Calculated properties

Within r2SCAN with spin–orbit coupling, Zn2MnAl3S8 in R-3m is found to have a magnetic anisotropy constant of 0.0059 MJ/m³, a magnetic anisotropy energy of 0.0094 meV per magnetic atom and a spin magnetisation of 0.18 T.

ScMnSe3 in No. 148 was studied in r2SCAN with spin–orbit coupling, where its magnetic anisotropy constant equals -0.38 MJ/m³, its magnetic anisotropy energy equals -0.27 meV per magnetic atom and its spin magnetisation equals 0.41 T.

Co5Sr2B4 in No. 69 was studied in r2SCAN with spin–orbit coupling, where its magnetic anisotropy constant equals 0.028 MJ/m³ and its magnetic anisotropy energy equals 0.0076 meV per magnetic atom.

Within r2SCAN with spin–orbit coupling, BaSrMn2O5 in P4/mmm is found to have a magnetic anisotropy constant of 1.41 MJ/m³ and a magnetic anisotropy energy of 0.52 meV per magnetic atom.

Al5ZnV6 in No. 71 was studied in r2SCAN with spin–orbit coupling, where its magnetic anisotropy constant equals 0.14 MJ/m³ and its magnetic anisotropy energy equals 0.025 meV per magnetic atom.

Within r2SCAN with spin–orbit coupling, Rh2CrGa in I4/mmm is found to have a magnetic anisotropy constant of 0.90 MJ/m³ and a magnetic anisotropy energy of 0.30 meV per magnetic atom.

MnV3 in No. 166 was studied in r2SCAN with spin–orbit coupling, where its magnetic anisotropy constant equals 0.65 MJ/m³ and its magnetic anisotropy energy equals 0.070 meV per magnetic atom.

Ba3NbO6 in P1 was studied in r2SCAN with spin–orbit coupling, where its magnetic anisotropy constant equals 0.0036 MJ/m³, its magnetic anisotropy energy equals 0.0020 meV per magnetic atom and its spin magnetisation equals 0.07 T.

full-Heusler AlCrRu2 in No. 225 was studied in r2SCAN with spin–orbit coupling, where its magnetic anisotropy constant equals -0.81 MJ/m³ and its magnetic anisotropy energy equals -0.26 meV per magnetic atom.

Pt5Pd2Ni5 in No. 12 was studied in r2SCAN with spin–orbit coupling, where its magnetic anisotropy constant equals 2.11 MJ/m³, its magnetic anisotropy energy equals 0.43 meV per magnetic atom, its magnetic anisotropy field equals 10 T, its magnetic hardness parameter equals 3.13, its bound on the energy product equals 54 kJ/m³ and its spin magnetisation equals 0.52 T.

Mn6Ge2CN in No. 115 was studied in r2SCAN with spin–orbit coupling, where its magnetic anisotropy constant equals 0.17 MJ/m³ and its magnetic anisotropy energy equals 0.023 meV per magnetic atom.

Within r2SCAN with spin–orbit coupling, V2FeNi6 in C2/m is found to have a magnetic anisotropy constant of 0.13 MJ/m³, a magnetic anisotropy energy of 0.026 meV per magnetic atom, a magnetic anisotropy field of 1.3 T, a magnetic hardness parameter of 1.66, a bound on the energy product of 12 kJ/m³ and a spin magnetisation of 0.24 T.

Within r2SCAN with spin–orbit coupling, CrB in Pnma is found to have a magnetic anisotropy constant of 0.24 MJ/m³ and a magnetic anisotropy energy of 0.025 meV per magnetic atom.

RhNi2 in No. 63 was studied in r2SCAN with spin–orbit coupling, where its magnetic anisotropy constant equals 1.74 MJ/m³, its magnetic anisotropy energy equals 0.13 meV per magnetic atom, its magnetic anisotropy field equals 5.0 T, its magnetic hardness parameter equals 1.69, its bound on the energy product equals 153 kJ/m³ and its spin magnetisation equals 0.88 T.

Within r2SCAN with spin–orbit coupling, PdMn2Cs4F12 in No. 141 is found to have a magnetic anisotropy constant of -0.16 MJ/m³.

Mn3Cs4Cl10 in No. 139 was studied in r2SCAN with spin–orbit coupling, where its magnetic anisotropy constant equals 0.0053 MJ/m³ and its magnetic anisotropy energy equals 0.0053 meV per magnetic atom.